Simulation summary

- orthorhombic CaSr2P2 (Ibam), Sr self-interstitial (Sr(i)), in the growth limit that most favours this defect: r2SCAN+rVV10 with HSE06 band edges (remark: further charges may be stable) defect formation energy E^f for a mid-gap Fermi level 1.67 eV
- tetragonal Au2BaO4 (I4_1/a), Au on the Ba site (AuBa), chemical potentials set by the host's decomposition products: r2SCAN with HSE06 band edges (remark: further charges may be stable) defect formation energy E^f for a mid-gap Fermi level 3.81 eV
- SrCa3Ge2 (Pmc21), La on Sr's site, in the growth that favours it most: r2SCAN with HSE06 band edges defect formation energy E^f for a mid-gap Fermi level -0.09 eV
- monoclinic ZnMg5O6 (C2/m), Zn self-interstitial (Zn(i)), in the growth limit that most favours this defect: r2SCAN with HSE06 band edges (remark: further charges may be stable) defect formation energy E^f for a mid-gap Fermi level 5.72 eV
- monoclinic Cd2Mg2TeSe3 (C2), Cd-site vacancy (VCd), in the growth limit that most favours this defect: r2SCAN+rVV10 with HSE06 band edges defect formation energy E^f for a mid-gap Fermi level 1.81 eV
- Si, interstitial Mn atom (Mn(i)), in the growth limit that most favours this defect: r2SCAN with HSE06 band edges defect formation energy E^f for a mid-gap Fermi level 2.07 eV
- stannite-type GaZn2CuS4, Mg atom occupying a Cu lattice site (MgCu), in the growth limit that most favours this defect: r2SCAN with HSE06 band edges defect formation energy E^f for a mid-gap Fermi level 0.41 eV
- Heusler TiFe2Si, Ge atom occupying a Si lattice site (GeSi), in the growth limit that most favours this defect: r2SCAN with HSE06 band edges defect formation energy E^f for a mid-gap Fermi level 0.39 eV